r²SCAN with HSE06 band edges predicts that Fe on Mg's site in MgAl2S4 (space group Pnma) (remark: further charges may be stable) has a number of unpaired spins in charge state +2 of 4, a number of unpaired spins in charge state +1 of 5, a number of unpaired spins in charge state 0 of 4 and a number of unpaired spins in charge state -1 of 3.
r²SCAN with HSE06's shift predicts that Ta0.56Si0.44O2.28 glass (remark: a learned potential made the glass) has a calculated Tauc optical gap of 5.009 eV and a refractive index (633 nm) of 1.785.
PET-MAD-S 1.6 (machine-learned potential) gives Ra2AsI (space group R-3m) a volume of 47 Å^3/atom.
r²SCAN+U gives a (001) slab of Ca4Mn2O7 (space group No. 64) (outermost layer O, subsurface Ca2MnO2) an O surface-atom displacement along the outward normal, referenced to the slab center of 0.00 Å.